Computed values

| compound | space group | method | E_f [eV/atom] |
|---|---|---|---|
| lead diselenite | No. 14 | DFT-r2SCAN | -0.98 |
| Cd2FeSbO6 | No. 146 | r2SCAN+U | -1.60 |